DFT results

compound & symmetry & method & result \\
\hline
InAlO$_{3}$ & R3c & MACE-MPA-0+D3(BJ) (machine-learned potential) & unit-cell volume (hexagonal axes) 309.7 Å³; number of formula units Z 6; volume per atom 10.32 Å³ \\
GeSnBr$_{2}$I$_{2}$ & R3m & rev-vdW-DF2 & unit-cell volume (hexagonal axes, 18 atoms) 625.5 Å³ \\
GaSF & R3m & CHGNet 0.3.0+D3(BJ) (machine-learned potential) & unit-cell volume (hexagonal axes) 177.3 Å³; number of formula units Z 3 \\
Ta$_{2}$CP & P6$_{3}$/mmc & DFT (r2SCAN) & unit-cell volume 108.1 Å³; number of atoms in the cell 8 \\